Computed values

monoclinic BaIrO₄PtS₂ (C2) was studied in r2SCAN, where its magnetic moment equals 0.33 μB per atom. Within r2SCAN+U+rVV10, monoclinic Cl₄CsCuK (P2₁/m) is found to have an energy above hull of 34 meV/atom and a density of 3.11 g/cm³.